Simulation summary

According to LDA+U, CrMo₂S₂Se₄ (space group No. 156) (remark: not the ground state; doubtful) has a lowest zone-center optical phonon frequency (negative if imaginary) of 13.96 1/cm.

According to r2SCAN+D3(BJ), S₂SnTe₂Zr (space group No. 156) (+0.75% uniaxial deformation along [112̄0]) has a lowest zone-center optical phonon frequency (negative if imaginary) of 21.59 1/cm.

According to rVV10, C12H12S4 (space group P21/c) (at 1 GPa) (remark: doubtful: the cell isn't fully relaxed) has a lowest zone-center optical phonon frequency (negative if imaginary) of 20.92 1/cm.

According to r2SCAN meta-GGA, AsLuO₈VY (space group No. 119) has a lowest zone-center optical phonon frequency (negative if imaginary) of 89.44 1/cm, an average ε∞ of 3.704, a directionally averaged long-wavelength refractive index of 1.925 and an optical birefringence (extraordinary minus ordinary) of 0.165.

At the GGA-PBEsol level, ordered Zn₀.₅Cd₀.₅S₀.₂₅Te₀.₇₅ (space group No. 5) shows a lowest zone-center optical phonon frequency (negative if imaginary) of 44.31 1/cm.

At the HSE06 hybrid DFT level, Ni₂PdRuSi₈ (space group No. 123) shows a lowest zone-center optical phonon frequency (negative if imaginary) of 121.5 1/cm.

At the GGA-PBEsol level, MgPb₂SSe₂ (space group No. 44) ([100] axis strained by +1.5%, remaining dimensions unchanged) shows a lowest zone-center optical phonon frequency (negative if imaginary) of 41.15 1/cm.

According to r2SCAN meta-GGA, GeHg₂Te₄ (space group No. 82) has a lowest zone-center optical phonon frequency (negative if imaginary) of 32.32 1/cm.

According to DFT-LDA, As₂S₆Ti (space group No. 146) ((0001) in-plane biaxial strain of +1.5%) has a lowest zone-center optical phonon frequency (negative if imaginary) of 86.27 1/cm.

According to MACE-MPA-0 (machine-learned potential), TaMo8 (space group I4/mmm) (+1.5% shear strain between [001] and [100]) has a lowest zone-center optical phonon frequency (negative if imaginary) of 125.8 1/cm.

At the optB88-vdW level, CuAg2Al (space group I4/mmm) (on the lattice of CuAg2In) shows a lowest zone-center optical phonon frequency (negative if imaginary) of 43.08 1/cm.

At the PET-OMat-S (machine-learned potential) level, Ag₂PtSc (space group No. 123) (pressure: 10 GPa) shows a lowest zone-center optical phonon frequency (negative if imaginary) of 88.77 1/cm.